Ba2GeP2 in P21/c, P vacancy, site 4e at 0.24 0.6 0.66, in the growth that favours it most by r2SCAN+rVV10 with HSE06 band edges (remark: further charges may be stable) → defect formation energy with EF halfway between the VBM and CBM 0.59 eV
MgSn(BO3)2 in R-3, substitutional nitrogen impurity at the oxygen site (NO), optimal growth conditions for forming the defect by r2SCAN with HSE06 band edges → defect formation energy with EF halfway between the VBM and CBM 2.84 eV
BaCu2Se2 in Pnma, substitutional lanthanum impurity at the barium site (LaBa), optimal growth conditions for forming the defect by r2SCAN with HSE06 band edges (remark: further charges may be stable) → defect formation energy with EF halfway between the VBM and CBM 1.22 eV
Sn2O(SO4) in P-421c, oxygen interstitial (O_{i}), optimal growth conditions for forming the defect by r2SCAN with HSE06 band edges → defect formation energy with EF halfway between the VBM and CBM 1.13 eV
HgCdTe2 in P3m1, substitutional lithium impurity at the cadmium site (LiCd), optimal growth conditions for forming the defect by r2SCAN+rVV10 with HSE06 band edges → defect formation energy with EF halfway between the VBM and CBM 0.34 eV
RbZn2(HPO4)(PO4) in P-1, substitutional nitrogen impurity at the oxygen site (NO), Wyckoff position 2i (0.43, 0.7, 0.55), at the chemical potential limit that most favours the defect by r2SCAN with HSE06 band edges → defect formation energy with EF halfway between the VBM and CBM 3.55 eV
MgZnSe2 in Pmn21, interstitial hydrogen atom (H_{i}), optimal growth conditions for forming the defect by r2SCAN+rVV10 with HSE06 band edges → defect formation energy with EF halfway between the VBM and CBM 2.08 eV
CuBSeS in Cc, selenium vacancy (VSe), optimal growth conditions for forming the defect by r2SCAN with HSE06 band edges → defect formation energy with EF halfway between the VBM and CBM 2.36 eV
AgCd2InS4 in I-42m, N on S's site, in the growth that favours it most by r2SCAN+rVV10 with HSE06 band edges → defect formation energy with EF halfway between the VBM and CBM 3.96 eV
CaIn2P2 in P63/mmc, calcium vacancy (VCa), optimal growth conditions for forming the defect by r2SCAN with HSE06 band edges (remark: further charges may be stable) → defect formation energy with EF halfway between the VBM and CBM 0.36 eV
MgSn2O3 in Pnma, interstitial O, in the growth that favours it most by r2SCAN with HSE06 band edges (remark: further charges may be stable) → defect formation energy with EF halfway between the VBM and CBM 0.87 eV
Na4AgF5 in Immm, Cd on Ag's site, in the growth that favours it most by r2SCAN with HSE06 band edges (remark: further charges may be stable) → defect formation energy with EF halfway between the VBM and CBM 1.78 eV
NASICON-type SrZr4(PO4)6, substitutional chlorine impurity at the oxygen site (ClO), 18f site at (0.06, 0.22, 0.4), most favorable growth conditions for the defect by r2SCAN with HSE06 band edges → defect formation energy with EF halfway between the VBM and CBM 0.97 eV
SrMg2S3 in P-3m1, strontium vacancy (VSr), optimal growth conditions for forming the defect by r2SCAN with HSE06 band edges (remark: further charges may be stable) → defect formation energy with EF halfway between the VBM and CBM -0.65 eV
marcasite-type RuTe2 in Pnnm, interstitial H, in the growth that favours it most by r2SCAN with HSE06 band edges → defect formation energy with EF halfway between the VBM and CBM 1.70 eV
CdInPS in R3m, substitutional magnesium impurity at the indium site (MgIn), optimal growth conditions for forming the defect by r2SCAN+rVV10 with HSE06 band edges → defect formation energy with EF halfway between the VBM and CBM 1.23 eV